DFT results

When Y2CoAl8 in P4/mmm (lattice fixed to that of Y2CoGa8) is calculated with LDA, the density of states N(E) averaged over approximately E_F ± 0.4 eV is 0.335 states/eV per atom.